First-principles data

| Formula | Symmetry | System | Theory | Remark | Result | experiment |
|---|---|---|---|---|---|---|
| CrSnO4 | I-4m2 | - | r2SCAN+U | - | permittivity at 633 nm (ε1) 2.7; permittivity at 633 nm (ε2) 1.1 | - |
| MgNiP2O7 | #5 | - | r2SCAN+U | - | electron density of states mass 24 m_e; effective density of conduction states at 300 K 3e+21 per cm³; distance to the next conduction band of its spin 0.16 eV; hole mass 12 m_e; hole density of states mass 17 m_e; effective density of valence states at 300 K 1.8e+21 per cm³ | - |
| ordered Ga0.75Al0.25As0.5Sb0.5 | #156 | - | r2SCAN | - | formation energy -0.34 eV/atom | - |
| Sr2YSbO6 | #225 | - | r2SCAN | - | shear modulus 73.3 GPa; Young's modulus 189 GPa; Poisson ratio 0.29; density 5.58 g/cm³; hydrostatic bulk modulus 147 GPa; universal anisotropy index 0.84 | - |
| LaHfTaO6 | #102 | - | r2SCAN+D3(BJ)-ATM | - | formation energy -3.50 eV/atom | - |
| Ca3BiN | P63/mmc | - | r2SCAN+rVV10 | - | mean on site force constant (Ca) 101 N/m; mean on site force constant (Bi) 54 N/m; mean on site force constant (N) 158 N/m | - |
| TiTaC | #12 | - | r2SCAN | - | resistivity times mean free path along worst axis 20.0 ×10⁻¹⁶ Ω m² | - |
| LaNi9In2 | #127 | - | HSE06 | - | density of states within about 0.4 eV of the Fermi level 0.391 states/eV per atom; spin polarisation near the Fermi level -16.62 %; largest spin moment on one atom 0.946 μB | - |
| PbBi6O4(PO4)4 | #2 | - | r2SCAN | - | electrons per atom (filled shells, Bi 6p) 1.3; band centre from the valence band top (filled shells, Bi 6p) -3.70 eV; electrons per atom (filled shells, P 3p) 1.0; band centre from the valence band top (filled shells, P 3p) -5.06 eV; electrons per atom (filled shells, O 2p) 5.0; band centre from the valence band top (filled shells, O 2p) -2.72 eV | - |
| ScAg3As2O8 | #12 | external pressure of 8 GPa | PBEsol | - | lowest optical phonon at the zone centre (negative if imaginary) -62.18 cm⁻¹ | - |
| Ba2PdPtAu6 | C2/m | - | r2SCAN | - | reflectance (450 nm) 52 %; reflectance (550 nm) 50 %; reflectance (633 nm) 48 %; reflectance (650 nm) 49 % | - |
| Zr3NbSn2C2 | #156 | - | r2SCAN | - | states at Fermi level with spin-orbit coupling 0.48 per eV per atom | - |
| (11-1) Li3HTeO5 surface | #2 | - | r2SCAN | - | surface energy 0.56 J/m2 | - |
| ordered Ge0.5Si0.5S2 | #82 | Al at the Ge position (AlGe), optimal growth conditions for forming the defect | r2SCAN with HSE06 band edges | further charges may be stable | formation energy with Fermi level at valence band top (charge +3) 0.92 eV; formation energy with Fermi level at valence band top (charge +2) 1.08 eV; formation energy with Fermi level at valence band top (charge +1) 1.22 eV; formation energy with Fermi level at valence band top (charge 0) 1.17 eV; formation energy with Fermi level at valence band top (charge -1) 2.02 eV | - |
| pilsenite (Bi4Te3) | R-3m | - | r2SCAN with spin–orbit coupling | The undoped crystal's own electrons and holes change the coefficient by 10 μV/K or more up to 10¹⁹ per cm³ at 300 K, up to 10²⁰ at 600 K and up to 10²⁰ at 900 K, and the second set's often at heavier doping and lower temperature too. Those values, of which some even have their sign reversed, hang on the overlap, and on giving electrons and holes the same relaxation time. r2SCAN can close a real gap | undoped carriers of each sign (300 K) 1.4e+19 per cm³; undoped carriers of each sign (600 K) 4.3e+19 per cm³; undoped carriers of each sign (900 K) 1.1e+20 per cm³ | - |
| LaRuO4F | #12 | - | r2SCAN | - | electrons per atom (filled shells, O 2p) 4.7; band centre from the valence band top (filled shells, O 2p) -3.86 eV; electrons per atom (filled shells, F 2p) 5.5; band centre from the valence band top (filled shells, F 2p) -3.77 eV | - |
| chromium tetrafluoride | #14 | - | r2SCAN+U+rVV10 | Some of its fitted couplings may be false, so none of these values can be relied on | Curie temperature 4.3 K; mean field temperature 5.4 K; Curie Weiss temperature 5.4 K; magnon bandwidth 2.2 meV; spin wave stiffness 6.0 meV Å²; exchange stiffness 0.08 pJ/m | CrF4 (amorphous): Curie-Weiss temperature = -70 K |
| Hf2TiN3 | #139 | - | r2SCAN | - | density 11.22 g/cm³; energy above competing phases 26 meV/atom; states at Fermi level 0.34 per eV per atom | - |
| (010) scandium(III) sulfide surface | #15 | 16.3 Å thick film | PBEsol | - | surface ionization energy 5.61 eV | - |
| MgWPt2 | #123 | - | HISS | - | theoretical band gap 0.00 eV | - |
| SrAuBi | #216 | - | HSE06 | - | density of states within about 0.4 eV of the Fermi level 0.077 states/eV per atom | - |
| NaGaSnS4 | #82 | - | r2SCAN, harmonic | - | lowest optical phonon at Γ (negative if imaginary) by r2SCAN 85 cm⁻¹; highest phonon at Γ without the LO shift by r2SCAN 369 cm⁻¹; lowest phonon among the waves that double the cell (negative if imaginary) by r2SCAN 13 cm⁻¹; most imaginary phonon (negative, or 0 if there is none) by r2SCAN 0 cm⁻¹; top of the phonon spectrum by r2SCAN 396 cm⁻¹; mean phonon frequency by r2SCAN 201 cm⁻¹ | - |
| Ge0.40625Si0.59375/Ge0.25Si0.75 heterostructure on a (001) Si substrate | - | - | HSE06 with spin–orbit coupling | - | electron barrier from the first layer into the second -0.060 eV; hole barrier from the first layer into the second 0.164 eV; theoretical first layer's gap 0.831 eV; theoretical second layer's gap 0.935 eV | - |
| KBa2PaO5 | #71 | - | r2SCAN | - | electrons per atom (filled shells, Pa 5f) 1.6; band centre from the valence band top (filled shells, Pa 5f) -1.50 eV; electrons per atom (filled shells, O 2p) 5.0; band centre from the valence band top (filled shells, O 2p) -1.61 eV | - |